Simulation summary

Compound; Symmetry; Functional; Remark; Result
Cs₂CoF₆; #139; DFT (r2SCAN); -; unit cell volume (18 atoms) 352.4 Å³
Mn₂FeNi; #10; CHGNet 0.3.0 (machine-learned potential); -; unit cell volume (4 atoms) 42.81 Å³
Ti₁₆MnC₈As₇; #187; DFT (PBEsol); -; "conventional cell volume 413.1 Å³; number of formula units Z 1"
BeCa₃O₄; #121; r²SCAN+D3(BJ); -; conventional cell volume (Z = 2) 203.3 Å³
Hf₄RhZn; #123; GAM; -; unit cell volume (6 atoms) 117.3 Å³
HfZr₂N₃; #71; DFT (PBEsol); -; "cell volume 140.0 Å³; number of formula units Z 2"
Tl₂InBr₃; #65; PET-MAD-S 1.6 (machine-learned potential); -; unit cell volume (12 atoms) 383.2 Å³
YbFeIn2; Cmcm; MACE-MPA-0 (machine-learned potential); -; volume of the conventional unit cell (16 atoms) 366.8 Å³
V₂W₅; #12; DFT (PBEsol); -; "unit-cell volume 208.0 Å³; number of atoms in the cell 14; volume per atom 14.86 Å³"
La5YGe4; Cc; DFT (r2SCAN); -; "cell volume V 2378 Å³; number of formula units Z 8"
Zr4AuCu; I422; hybrid DFT (HSE06); -; unit cell volume (Z = 2) 242.2 Å³
Y₃SbSe₂; #71; DFT (LDA); -; "unit cell volume 292.8 Å³; number of atoms in the cell 12"
Pt₃Ag; #139; PET-OMAD-S (machine-learned potential); -; volume of the unit cell (Z = 2) 122.5 Å³
TaW₂B₆; #166; DFT (PBEsol); -; unit cell volume (hexagonal axes, 27 atoms) 238.1 Å³
Cd₂ZnC₁₀N₄O₈H₁₄Cl₄; #2; hybrid DFT (HSE06); -; volume of the unit cell (Z = 1) 556.1 Å³
Hg₂ZnTe₃; #44; PBEsol+D3(BJ); -; volume of the conventional unit cell (Z = 2) 373.4 Å³
AlGe₃MoN₅; #29; DFT (r2SCAN); -; "volume of the unit cell 1011 Å³; number of formula units Z 8"
Mg₅ZnO₆; #10; DFT (r2SCAN); -; "unit-cell volume 111.9 Å³; number of formula units Z 1"
Nb₄Co₅Sb₅; #82; DFT (r2SCAN); -; "unit-cell volume (28 atoms) 509.0 Å³; volume per atom 18.18 Å³"
Ta₂CSi; #166; DFT (PBEsol); -; "unit cell volume (hexagonal axes) 165.9 Å³; number of atoms in the cell 12; volume per atom 13.82 Å³"
AgAl₃Bi₂Se₂; #115; r²SCAN+D4; -; "volume of the unit cell 223.5 Å³; number of atoms in the cell 8"
Na2ZrO3; Cmmm; DFT (PBEsol); -; unit cell volume (12 atoms) 154.6 Å³
Tl₄NpO₅; #87; DFT (r2SCAN); -; "unit-cell volume 388.2 Å³; number of formula units Z 2; volume per atom 19.41 Å³"
L12 YPt₃; #221; hybrid DFT (HSE06); -; "cell volume V 68.24 Å³; number of atoms in the cell 4; volume per atom 17.06 Å³"
MgAgAlSe₃; #9; DFT (PBEsol); doubtful: it relaxed to a cell whose proportions differ from the given one's by over 8%; unit cell volume (Z = 4) 595.1 Å³
Cd3Se2S; Imm2; DFT (PBE); -; "conventional cell volume 342.2 Å³; number of atoms in the cell 12"
La₃Y₃PSb₅; #1; PET-MAD-S 1.6 (machine-learned potential); -; cell volume (Z = 1) 374.4 Å³
CuRh2; I4/mmm; DFT (r2SCAN); -; "cell volume V 78.75 Å³; number of formula units Z 2"
TaTiC₂; #123; DFT (PBE); -; "unit cell volume 42.69 Å³; number of atoms in the cell 4; volume per atom 10.67 Å³"
In₅Ga₂As₇; #160; PBE0; -; "cell volume V (hexagonal axes, Z = 3) 1126 Å³; volume per atom 26.80 Å³"
Cs₂AgAl₃F₁₂; #166; r²SCAN+rVV10; -; volume of the unit cell (hexagonal axes, Z = 3) 777.1 Å³
wurtzite CdS; P63mc; AM05; -; unit cell volume (4 atoms) 101.3 Å³